pyrite-type PtAs₂ | revTPSS | elastic constant C33: 313 GPa | elastic constant C44: 72.8 GPa | elastic constant C66: 72.8 GPa
CeCuIn (space group P-62m) | DFT-r2SCAN | states at the Fermi level: 0.74 per eV per atom
monoclinic Na₂YBiTe₄ (space group No. 10) | mBJ (remark: doubtful) | electron effective mass: 0.27 m_e
tetragonal Mg₃Zn₃Y₄Mn₂ (space group No. 139) | PBEsol+DMFT | largest lasting moment of a d shell in the paramagnet: 3.460 μB | largest instantaneous moment of a d shell: 3.580 μB
Pm-3m SrTl(100) on top of Pm-3m SrTiO₃(100), fit 3 | r2SCAN+rVV10 (remark: this method failed a lab check: work of separation) | work of separation: 2.83 J/m²
tetragonal Pd₁₂CuIn₃ (space group No. 123) | DFT-r2SCAN | colour CIELAB (L*): 82 | colour CIELAB (a*): 0.00 | colour CIELAB (b*): 3 | colour CIELAB (C*): 3
orthorhombic Ga₃PSe₃ (space group No. 31) | DFT-r2SCAN | gap slope with pressure: 57.7 meV/GPa | theoretical gap slope with log volume: -2.60 eV | theoretical least direct gap slope with log volume: -2.60 eV | hydrostatic bulk modulus: 45.0 GPa
monoclinic HfO₂, scandium on the hafnium site paired with yttrium on the hafnium site (ScHf–YHf) | PBE0 | transition level above valence band (0/-2): 1.55 eV